DFT results

1. Cu3Au-type Pt₃Sn: r2SCAN Pt–Pt nearest-neighbor distance 2.85 Å, nearest-neighbour Pt–Sn distance 2.85 Å
2. CuAlSeS (I2₁2₁2₁, No. 24), T/K = 300: r2SCAN cubic anharmonicity of the forces at classical thermal amplitudes as a percentage of the harmonic term 20, four-phonon scattering as a percentage of all scattering of heat-carrying phonons 13, Wigner coherence term as a percentage of total κ_L 2